At the r2SCAN level, trigonal IrRh₂Sc₃ (space group P3̄m1, trigonal) shows a R(450 nm) of 30 %, a R(550 nm) of 47 %, a R(633 nm) of 62 % and a R(650 nm) of 64 %.